Computed values

crystal & space group & system & theory & remark & result \\
\hline
Hf2FeRh & P4/mmm & - & DFT (r2SCAN) & - & formation energy -0.5 eV/atom \\
Sc4ZrPd & P4/mmm & - & DFT (r2SCAN) & - & Neel temperature 223 K; mean field temperature 327 K; Curie Weiss temperature 232 K; magnon bandwidth 333 meV \\
K$_2$YP$_2$S$_7$ & C2 & - & r2SCAN+rVV10 & - & formation energy -1.2 eV/atom \\
BaTc(PO$_4$)$_2$ & C2/m & - & DFT (r2SCAN) & - & nearest neighbours (P–O) 1.51 Å; nearest neighbours (Tc–O) 1.96 Å; nearest neighbours (Ba–O) 2.79 Å \\
film of HfO$_2$(010) (Pbca) on NaN$_3$(01-12) & - & - & r2SCAN+rVV10 & - & work of separation 1.02 J/m²; shortest distance across 2.18 Å; interface dipole 2.02 eV \\
ScB3C3 & P-62m & - & DFT (r2SCAN) & - & net magnetic moment 0.0 μB/atom \\
Hf$_3$Co$_2$Si$_3$ & Cmcm & - & DFT (r2SCAN) & - & bulk modulus 178 GPa \\
a-W$_{76}$Al$_{24}$ & - & - & DFT (r2SCAN) & a learned potential made the glass; some cells are partly ordered & Kubo-Greenwood resistivity at 300 K 168 μΩ cm \\
HT-TiPtGe & Pnma & - & PET-MAD-S 1.6 (machine-learned potential) & - & formation energy -0.8 eV/atom \\
SrCaNiZn & R3m & - & r2SCAN+rVV10 & metallic, and in good metals electrons carry most of the heat & bulk over shear modulus 2.51; longitudinal sound speed 3.50 km/s; transverse sound speed 1.79 km/s; mean sound speed 2.00 km/s; Debye temperature 195 K; minimum lattice thermal conductivity 0.42 W/(m K) \\
BaCr2AsO10 & P-1 & - & DFT (r2SCAN) & - & bulk modulus 36 GPa \\
SnGe$_4$Te$_5$ & Immm & - & r2SCAN+rVV10 & - & nearest neighbours (Ge–Te) 2.94 Å; nearest neighbours (Sn–Te) 3.01 Å \\
K$_2$InBiCl$_6$ & R3 & - & SevenNet-l3i5 (machine-learned potential) & - & lowest optical phonon at the zone centre (negative if imaginary) 40.56 cm⁻¹ \\
Cd$_5$Sn$_3$Se$_8$ & R-3m & biaxial ε$_∥$ = +1.5%, (0001) plane & PET-OMat-S (machine-learned potential) & - & energy relative to the unstrained cell 2.887 meV/atom; mean in-plane stress, positive in tension 1.191 GPa \\
GeSb$_4$Se$_7$ & P-3m1 & Se-site Te (Te$_{Se}$) (site 3 of 4), 1-in-28 replacement & DFT (r2SCAN) & doubtful: it includes the strain energy of another functional's geometry & substitution energy 0.2 eV \\
BiScO$_3$ & C2/c & hole transport & HSE06 + SOC & - & Seebeck coefficient at 900 K (doping 1e+18 per cm³) 817 μV/K; Seebeck coefficient at 900 K (doping 1e+19 per cm³) 619 μV/K; Seebeck coefficient at 900 K (doping 1e+20 per cm³) 422 μV/K; Seebeck coefficient at 900 K (doping 1e+21 per cm³) 232 μV/K \\
Pb$_7$BeTi$_{12}$O$_{32}$(001) & Cm & - & r2SCAN+rVV10 & - & surface energy 0.3 J/m2 \\
CaNi$_5$ & P6/mmm & - & DFT (r2SCAN) & - & largest atomic moment 0.62 μB; magnetisation 0.38 T; size of the spin polarisation at Fermi level 69 %; lead of parallel spins over the best other order 30 meV per magnetic atom \\
TaIrZn$_2$ & Pmmn & - & DFT (r2SCAN) & - & states at the Fermi level per eV per atom of its element (Ta 5d) 0.56; states at the Fermi level per eV per atom of its element (Ir 5d) 0.26; states at the Fermi level per eV per atom of its element (Zn 3d) 0.010 \\
YB$_{12}$ deposited on 4H-SiC(000-1) & - & - & DFT (r2SCAN) & - & interface energy 1.53 J/m² \\
CdZnGe$_2$As$_4$ & I-4 & - & HSE06 + SOC & - & undoped conductivity over relaxation time (600 K) 0.0034 ×10¹⁸ per Ω m s; undoped conductivity over relaxation time (900 K) 0.059 ×10¹⁸ per Ω m s \\
Sc$_2$SiO$_5$ & P2$_1$/c & - & DD-r2SCANH & - & calculated band gap 7.3 eV \\
Ca$_7$Ta$_{16}$TeO$_{48}$ & Cm & - & r2SCANh & - & formation energy -3.1 eV/atom \\
C$_{11}$H$_8$Cl$_2$N$_2$OZn & C2/c & - & r2SCAN+rVV10 & - & field gradient Vzz (Cl) 11.1 ×10²¹ V/m²; field gradient's asymmetry (Cl) 0.06; quadrupole coupling size (Cl) 21.9 MHz; highest NQR line (Cl) 11.0 MHz \\
BaAu$_2$AsSe$_4$ & I222 & - & r2SCAN+rVV10 & - & mean Bader basin volume (Ba) 28.5 Å³; mean Bader basin volume (Au) 26.8 Å³; mean Bader basin volume (As) 19.0 Å³; mean Bader basin volume (Se) 29.9 Å³ \\
BaTe3 & C2/m & - & DFT (LDA) & doubtful: the cell is unstable against strain in DFT & bulk modulus 29 GPa \\
film of MgI$_2$(0001) on SnO$_2$(101) & - & - & r2SCAN+rVV10 & - & work of separation 0.281 J/m²; shortest distance across 3.14 Å; interface dipole -0.645 eV \\
CaNi$_2$Ge$_2$ & I4/mmm & - & DFT (r2SCAN) & - & shear modulus 45.1 GPa; Young's modulus 117 GPa; Poisson ratio 0.30; density 6.15 g/cm³; hydrostatic bulk modulus 97.4 GPa; universal anisotropy index 0.37 \\
V3NiPt4 & Pmmm & - & DFT (r2SCAN) & - & volume 14 Å³/atom \\
dreyerite (BiVO$_4$) & - & - & HSE06+D3 & - & formation energy -1.9 eV/atom \\
CaZn$_2$O$_3$ & Immm & - & PBEsol+D3 & - & mean electron effective mass 0.28 m_e \\
InMnSn & P4/nmm & - & PBEsol+SOC & - & net magnetic moment 1.1 μB/atom \\